Task: estimate the r2SCAN result for A15 Nb3Sn (Pm-3n).
Answer: cell volume (8 atoms) 149.2 Å³ and volume per atom 18.65 Å³

Task: estimate the PBE+D3(BJ) result for monoclinic SeS11 (C2, monoclinic) (remark: doubtful).
Answer: cell volume (Z = 2) 573.9 Å³

Q: What does PBEsol give for orthorhombic Y2PCl2F (Pmmm, orthorhombic)?
A: The cell volume (Z = 1) is 146.3 Å³.

Q: What does PET-OMAD-S+D3(BJ) (machine-learned potential) give for Janus SnSSe (P3m1)?
A: The cell volume is 66.89 Å³, the number of atoms in the cell is 3 and the volume per atom is 22.30 Å³.